First-principles data

Ba$_3$CaRh$_2$O$_9$ (space group P-3m1) was studied in HSE06, where its calculated VBM–CBM gap equals 0.34 eV.